Computed values

Calculations on Ga3Pt4Sr2Sb (P-4m2, No. 115) with r²SCAN yield an abs(CQ) for Sb of 155 MHz and a Sb NQR frequency ν_NQR (highest line) of 46.6 MHz. Calculations on BiNi4La2Sb3 (P-4m2, No. 115) with r²SCAN yield an abs(CQ) for Bi of 498 MHz and a Bi NQR frequency ν_NQR (highest line) of 83.0 MHz. With r²SCAN, we obtain for CoCr3Ta2 (R-3m, No. 166) an abs(CQ) for Cr of 5.12 MHz, a Cr NQR frequency ν_NQR (highest line) of 2.61 MHz, a Vzz(Co) of -4.12 ×10²¹ V/m², an EFG asymmetry parameter η at the Co site of 0.00, an abs(CQ) for Co of 41.9 MHz and a Co NQR frequency ν_NQR (highest line) of 8.97 MHz. With r²SCAN+U, we obtain for CoZnAc2O6 (R-3, No. 148) an abs(CQ) for O of 6.38 MHz and an O NQR frequency ν_NQR (highest line) of 1.91 MHz. Calculations on Rh2MgLa2 (P4/mbm, No. 127) with r²SCAN yield an abs(CQ) for Mg of 7.88 MHz, a Mg NQR frequency ν_NQR (highest line) of 2.36 MHz, a Vzz(Rh) of 6.55 ×10²¹ V/m² and an EFG asymmetry parameter η at the Rh site of 0.81. With r²SCAN, we obtain for Pd9Zr2Ge (P4/mmm, No. 123) an abs(CQ) for Ge of 2.70 MHz and a Ge NQR frequency ν_NQR (highest line) of 0.450 MHz. Calculations on AlTi2Hf3 (Cmmm, No. 65) with r²SCAN yield an abs(CQ) for Al of 1.79 MHz and an Al NQR frequency ν_NQR (highest line) of 0.496 MHz. With r²SCAN, we obtain for ZnZr3Hf3Sb2 (P-62m, No. 189) an abs(CQ) for Zr of 29.1 MHz, a Zr NQR frequency ν_NQR (highest line) of 8.28 MHz, a Vzz(Zn) of -4.69 ×10²¹ V/m², an EFG asymmetry parameter η at the Zn site of 0.00, an abs(CQ) for Zn of 13.8 MHz and a Zn NQR frequency ν_NQR (highest line) of 4.15 MHz. Calculations on Na3Sr2NbSe6 (C2/m) with r²SCAN+rVV10 yield an abs(CQ) for Nb of 25.5 MHz and a Nb NQR frequency ν_NQR (highest line) of 4.18 MHz. Calculations on Ir5Ru2Cr (Fmm2, No. 42) with r²SCAN yield an abs(CQ) for Ru of 8.39 MHz. Calculations on C7H7CuINO2 (P2_1/c, No. 14) with r²SCAN+rVV10 yield an abs(CQ) for Cu of 29.9 MHz, a Cu NQR frequency ν_NQR (highest line) of 15.0 MHz, a Vzz(I) of 18.2 ×10²¹ V/m², an EFG asymmetry parameter η at the I site of 0.97, an abs(CQ) for I of 303 MHz and an I NQR frequency ν_NQR (highest line) of 80.6 MHz. Calculations on SnMnZnSe4 (Imma, No. 74) with r²SCAN yield an abs(CQ) for Mn of 9.34 MHz, a Mn NQR frequency ν_NQR (highest line) of 2.71 MHz, a Vzz(Sn) of -2.71 ×10²¹ V/m² and an EFG asymmetry parameter η at the Sn site of 0.42.